| Compound | Space group | Method | Result |
|---|---|---|---|
| VSbO2F6 | P-1, triclinic | r2SCAN+rVV10 | 3d orbital population per V atom (occupied states) 2.8; V 3d-band center vs. VBM (occupied states) -3.16 eV; 5s orbital population per Sb atom (occupied states) 0.6; Sb 5s-band center vs. VBM (occupied states) -7.38 eV; 5p orbital population per Sb atom (occupied states) 0.8; Sb 5p-band center vs. VBM (occupied states) -4.20 eV |
| EuC2 (europium dicarbide) | I4/mmm, tetragonal | DFT (r2SCAN) | 5d orbital population per Eu atom (occupied states) 1.3; occupied Eu 5d band center relative to the Fermi level -4.16 eV; 4f orbital population per Eu atom (occupied states) 6.7; occupied Eu 4f band center relative to the Fermi level -0.32 eV; 2p orbital population per C atom (occupied states) 3.0; occupied C 2p band center relative to the Fermi level -4.09 eV |
| Ti3Ta2B6 | Cmmm, orthorhombic | DFT (r2SCAN) | 3d orbital population per Ti atom (occupied states) 2.8; occupied Ti 3d band center relative to the Fermi level -2.24 eV; 5d orbital population per Ta atom (occupied states) 3.9; occupied Ta 5d band center relative to the Fermi level -2.89 eV; 2p orbital population per B atom (occupied states) 2.6; occupied B 2p band center relative to the Fermi level -4.31 eV |
| Ba3Si2As4 | C2/c | r2SCAN+rVV10 | 5p orbital population per Ba atom (occupied states) 6.0; Ba 5p-band center vs. VBM (occupied states) -13.39 eV; 3p orbital population per Si atom (occupied states) 2.6; 4s orbital population per As atom (occupied states) 1.7; As 4s-band center vs. VBM (occupied states) -10.07 eV; 4p orbital population per As atom (occupied states) 4.3 |
| C13H16FN5O2S2 | P-1, triclinic | r2SCAN+rVV10 | 2p orbital population per N atom (occupied states) 3.5; N 2p-band center vs. VBM (occupied states) -4.52 eV; 3p orbital population per S atom (occupied states) 2.6; S 3p-band center vs. VBM (occupied states) -4.73 eV; 2p orbital population per F atom (occupied states) 5.2; F 2p-band center vs. VBM (occupied states) -6.16 eV |
| K2PoBr6 | P21/c, monoclinic | r2SCAN+rVV10 | 3p orbital population per K atom (occupied states) 6.0; K 3p-band center vs. VBM (occupied states) -11.96 eV; 6p orbital population per Po atom (occupied states) 2.7; 4p orbital population per Br atom (occupied states) 5.5; Br 4p-band center vs. VBM (occupied states) -1.20 eV |
| HfTi2NiCu2Al3 | Amm2, orthorhombic | DFT (r2SCAN) | 3d orbital population per Cu atom (occupied states) 9.6; occupied Cu 3d band center relative to the Fermi level -3.75 eV; 3p orbital population per Al atom (occupied states) 2.6; occupied Al 3p band center relative to the Fermi level -3.20 eV |
| Ta2PdAl3 | P63/mmc, hexagonal | DFT (r2SCAN) | 5d orbital population per Ta atom (occupied states) 4.1; occupied Ta 5d band center relative to the Fermi level -1.90 eV; 4d orbital population per Pd atom (occupied states) 9.2; occupied Pd 4d band center relative to the Fermi level -4.36 eV; 3p orbital population per Al atom (occupied states) 2.3; occupied Al 3p band center relative to the Fermi level -3.84 eV |
| Nd7AsBr12 | R-3, rhombohedral | r2SCAN+rVV10 | 4p orbital population per Br atom (occupied states) 5.3; occupied Br 4p band center relative to the Fermi level -5.10 eV |
| La3Ir2Zn3 | Cmcm | DFT (r2SCAN) | 5d orbital population per La atom (occupied states) 2.4; occupied La 5d band center relative to the Fermi level -2.27 eV; 4f orbital population per La atom (occupied states) 0.2; occupied La 4f band center relative to the Fermi level -1.65 eV; 5d orbital population per Ir atom (occupied states) 8.3; occupied Ir 5d band center relative to the Fermi level -2.37 eV |
| Sc2CrVO6 | R3 | r2SCAN+U | 3d orbital population per Sc atom (occupied states) 1.2; Sc 3d-band center vs. VBM (occupied states) -4.39 eV; 3d orbital population per Cr atom (occupied states) 4.1; Cr 3d-band center vs. VBM (occupied states) -2.91 eV; 3d orbital population per V atom (occupied states) 3.1; V 3d-band center vs. VBM (occupied states) -2.23 eV |
| MoOSeCl7 | P-1, triclinic | r2SCAN+U+rVV10 | 4d orbital population per Mo atom (occupied states) 3.8; Mo 4d-band center vs. VBM (occupied states) -3.91 eV; 2p orbital population per O atom (occupied states) 4.3; O 2p-band center vs. VBM (occupied states) -4.01 eV; 4p orbital population per Se atom (occupied states) 2.5; Se 4p-band center vs. VBM (occupied states) -5.70 eV |
| Cu4Ga3AlSe8 | P1, triclinic | DFT (r2SCAN) | 4p orbital population per Se atom (occupied states) 4.6; Se 4p-band center vs. VBM (occupied states) -3.89 eV |
| Y2Cu4Ga3Al | P-4m2, tetragonal | DFT (r2SCAN) | 4p orbital population per Ga atom (occupied states) 2.6; occupied Ga 4p band center relative to the Fermi level -2.71 eV; 3p orbital population per Al atom (occupied states) 2.4; occupied Al 3p band center relative to the Fermi level -3.16 eV |
| Y2MnNiAl4 | Amm2, orthorhombic | DFT (r2SCAN) | 4d orbital population per Y atom (occupied states) 2.2; occupied Y 4d band center relative to the Fermi level -2.12 eV; 3d orbital population per Mn atom (occupied states) 5.7; occupied Mn 3d band center relative to the Fermi level -2.85 eV; 3d orbital population per Ni atom (occupied states) 8.9; occupied Ni 3d band center relative to the Fermi level -2.08 eV |
| TaW3B4 | Pmm2, orthorhombic | DFT (r2SCAN) | 5d orbital population per Ta atom (occupied states) 4.0; occupied Ta 5d band center relative to the Fermi level -4.12 eV; 5d orbital population per W atom (occupied states) 4.9; occupied W 5d band center relative to the Fermi level -4.28 eV; 2p orbital population per B atom (occupied states) 2.5; occupied B 2p band center relative to the Fermi level -6.01 eV |
| Ba2(HF2)(PF6)F2 | P-1 | DFT (r2SCAN) | 5p orbital population per Ba atom (occupied states) 5.9; Ba 5p-band center vs. VBM (occupied states) -8.77 eV; 3p orbital population per P atom (occupied states) 0.8; P 3p-band center vs. VBM (occupied states) -7.17 eV; 1s orbital population per H atom (occupied states) 0.3; H 1s-band center vs. VBM (occupied states) -5.44 eV |
| CuNi5S8 | F-43m | DFT (r2SCAN) | 3d orbital population per Cu atom (occupied states) 9.6; occupied Cu 3d band center relative to the Fermi level -3.07 eV; 3d orbital population per Ni atom (occupied states) 8.5; occupied Ni 3d band center relative to the Fermi level -2.91 eV; 3p orbital population per S atom (occupied states) 4.6; occupied S 3p band center relative to the Fermi level -4.31 eV |
| Fe10O11F9 | Pm, monoclinic | r2SCAN+U | 3d orbital population per Fe atom (occupied states) 5.6; Fe 3d-band center vs. VBM (occupied states) -5.50 eV; 2p orbital population per O atom (occupied states) 5.1; O 2p-band center vs. VBM (occupied states) -2.40 eV; 2p orbital population per F atom (occupied states) 5.7; F 2p-band center vs. VBM (occupied states) -4.30 eV |
| Sc2Ru5GaB2 | P4/mbm | DFT (r2SCAN) | 3d orbital population per Sc atom (occupied states) 1.7; occupied Sc 3d band center relative to the Fermi level -2.20 eV; 4d orbital population per Ru atom (occupied states) 7.3; occupied Ru 4d band center relative to the Fermi level -2.36 eV; 4s orbital population per Ga atom (occupied states) 1.1; occupied Ga 4s band center relative to the Fermi level -7.08 eV |
| Ba2NiCuIn6 | R-3m | DFT (r2SCAN) | 5s orbital population per In atom (occupied states) 1.3; occupied In 5s band center relative to the Fermi level -5.59 eV; 5p orbital population per In atom (occupied states) 2.3; occupied In 5p band center relative to the Fermi level -2.84 eV |
| TlAcTe2 | R-3m, rhombohedral | r2SCAN+rVV10 | 5s orbital population per Te atom (occupied states) 1.7; Te 5s-band center vs. VBM (occupied states) -10.33 eV; 5p orbital population per Te atom (occupied states) 4.5; Te 5p-band center vs. VBM (occupied states) -1.88 eV |
| Ba2NpTiO6 | Fm-3m, cubic | r2SCAN+U | 5p orbital population per Ba atom (occupied states) 5.9; Ba 5p-band center vs. VBM (occupied states) -12.31 eV; 6d orbital population per Np atom (occupied states) 1.5; Np 6d-band center vs. VBM (occupied states) -3.97 eV; 5f orbital population per Np atom (occupied states) 3.8; Np 5f-band center vs. VBM (occupied states) -1.05 eV |
| C14H14BrN | P-1, triclinic | r2SCAN+rVV10 | 4p orbital population per Br atom (occupied states) 5.0; Br 4p-band center vs. VBM (occupied states) -2.43 eV |